Computed values

RbMo6Se7 (R-3) by r²SCAN → states at the Fermi level per eV per atom of its element (Mo 4d) 0.49, states at the Fermi level per eV per atom of its element (Se 4p) 0.25
Ca2Pd2As (Immm) by r²SCAN → states at the Fermi level per eV per atom of its element (Ca 3d) 0.14, states at the Fermi level per eV per atom of its element (Pd 4d) 0.14, states at the Fermi level per eV per atom of its element (As 4s) 0.014, states at the Fermi level per eV per atom of its element (As 4p) 0.32
hexagonal Zr<sub>5</sub>Bi<sub>3</sub>S (#193) by r²SCAN → states at the Fermi level per eV per atom of its element (Zr 4d) 0.70, states at the Fermi level per eV per atom of its element (Bi 6s) 0.010, states at the Fermi level per eV per atom of its element (Bi 6p) 0.080, states at the Fermi level per eV per atom of its element (S 3p) 0.062
hexagonal LaPd<sub>2</sub>Zn<sub>3</sub> (#191) by r²SCAN → states at the Fermi level per eV per atom of its element (La 5d) 1.53, states at the Fermi level per eV per atom of its element (La 4f) 0.11, states at the Fermi level per eV per atom of its element (Pd 4d) 0.28, states at the Fermi level per eV per atom of its element (Zn 3d) 0.013
trigonal CaAu<sub>2</sub>Zn<sub>2</sub>In (#164) by r²SCAN → states at the Fermi level per eV per atom of its element (Ca 3d) 0.38, states at the Fermi level per eV per atom of its element (Au 5d) 0.061, states at the Fermi level per eV per atom of its element (Zn 3d) 0.007, states at the Fermi level per eV per atom of its element (In 5s) 0.049, states at the Fermi level per eV per atom of its element (In 5p) 0.50
monoclinic CoRhSe<sub>4</sub> (#14) by r²SCAN → states at the Fermi level per eV per atom of its element (Co 3d) 0.20, states at the Fermi level per eV per atom of its element (Rh 4d) 0.39, states at the Fermi level per eV per atom of its element (Se 4p) 0.18
La2IrCu3 (Fmmm) by r²SCAN → states at the Fermi level per eV per atom of its element (La 5d) 0.85, states at the Fermi level per eV per atom of its element (La 4f) 0.073, states at the Fermi level per eV per atom of its element (Ir 5d) 0.33, states at the Fermi level per eV per atom of its element (Cu 3d) 0.084
La2MnPd9 (P4/mmm) by r²SCAN → states at the Fermi level per eV per atom of its element (La 5d) 0.42, states at the Fermi level per eV per atom of its element (La 4f) 0.026, states at the Fermi level per eV per atom of its element (Mn 3d) 0.20, states at the Fermi level per eV per atom of its element (Pd 4d) 0.38
tetragonal Ta<sub>2</sub>Nb<sub>5</sub>Mo (#139) by r²SCAN → states at the Fermi level per eV per atom of its element (Ta 5d) 1.10, states at the Fermi level per eV per atom of its element (Nb 4d) 1.05, states at the Fermi level per eV per atom of its element (Mo 4d) 0.86
orthorhombic SrZnIn<sub>2</sub> (#63) by r²SCAN → states at the Fermi level per eV per atom of its element (Sr 4d) 0.41, states at the Fermi level per eV per atom of its element (Zn 3d) 0.009, states at the Fermi level per eV per atom of its element (In 5s) 0.037, states at the Fermi level per eV per atom of its element (In 5p) 0.43
tetragonal Ba<sub>4</sub>GaSb<sub>4</sub> (#137) by r2SCAN+rVV10 → states at the Fermi level per eV per atom of its element (Ba 5d) 0.20, states at the Fermi level per eV per atom of its element (Ga 4s) 0.001, states at the Fermi level per eV per atom of its element (Ga 4p) 0.011, states at the Fermi level per eV per atom of its element (Sb 5s) 0.006, states at the Fermi level per eV per atom of its element (Sb 5p) 1.05
La6AsP2Te3 (C2/m) by r2SCAN+rVV10 → states at the Fermi level per eV per atom of its element (La 5d) 0.66, states at the Fermi level per eV per atom of its element (La 4f) 0.090, states at the Fermi level per eV per atom of its element (As 4s) 0.002, states at the Fermi level per eV per atom of its element (As 4p) 0.067, states at the Fermi level per eV per atom of its element (P 3p) 0.052, states at the Fermi level per eV per atom of its element (Te 5s) 0.002
orthorhombic Mg<sub>8</sub>Au<sub>2</sub>Al (#44) by r²SCAN → states at the Fermi level per eV per atom of its element (Au 5d) 0.025, states at the Fermi level per eV per atom of its element (Al 3p) 0.54
monoclinic Pt<sub>2</sub>As (#12) by r²SCAN → states at the Fermi level per eV per atom of its element (Pt 5d) 0.22, states at the Fermi level per eV per atom of its element (As 4s) 0.046, states at the Fermi level per eV per atom of its element (As 4p) 0.29
orthorhombic CuAuSb<sub>2</sub> (#38) by r²SCAN → states at the Fermi level per eV per atom of its element (Cu 3d) 0.10, states at the Fermi level per eV per atom of its element (Au 5d) 0.089, states at the Fermi level per eV per atom of its element (Sb 5s) 0.036, states at the Fermi level per eV per atom of its element (Sb 5p) 0.39
rhombohedral NaZn<sub>3</sub>(CO<sub>3</sub>)<sub>4</sub> (#155) by r²SCAN → states at the Fermi level per eV per atom of its element (Zn 3d) 0.13, states at the Fermi level per eV per atom of its element (C 2p) 0.002, states at the Fermi level per eV per atom of its element (O 2p) 0.40